Computed values

Within HSE06, as a correction to r2SCAN, the (01-12) surface of BaZnO2 in P3121 is found to have a surface HSE06-calculated ionization energy (IE) of 5.84 eV and a surface HSE06 electron affinity of 1.90 eV.